{"compound": "t-elemental selenium", "system": "substitutional P, substitution level 1/27", "method": "MACE-MPA-0+D3(BJ) (machine-learned potential)", "substitution energy E_sub [eV]": 0.30}
{"compound": "SnWS3Se", "space_group": "P3m1", "system": "As substituting for Se, -1% biaxial strain in the (0001) plane, 1/4 doping", "method": "DFT (PBEsol)", "remark": "doubtful: it includes the strain energy of another functional's geometry", "substitution energy E_sub [eV]": 1.34}
{"compound": "Al4N3P", "space_group": "P3m1", "system": "Ge substituting for P, 1 in 4", "method": "DFT (PBEsol)", "substitution energy E_sub [eV]": 1.27}
{"compound": "IrO2", "space_group": "P42/mnm", "system": "F substituting for O, 1 in 16", "method": "rSCAN", "remark": "doubtful: it includes the strain energy of another functional's geometry", "substitution energy E_sub [eV]": 0.05}